Calculated properties

Cr1 Si15 Ta48 in P1, dilute Cr solute; r2SCAN (remark: with the Cr on Ta); dopant heat of solution ΔH_sol 1.01 eV; dopant ΔH_sol at saturation 1.01 eV; volume change per dopant atom -3.5 Å3; Eb (solute–vacancy) 0.34 eV